{"formula": "LaPtSn", "sg": "P-6m2", "xc": "rev-vdW-DF2", "unit cell volume [Å³]": 73.71, "number of formula units Z": 1}
{"formula": "triclinic C4H5ON2I", "sg": "P-1", "xc": "r²SCAN+rVV10", "unit cell volume [Å³]": 302.1, "number of formula units Z": 2}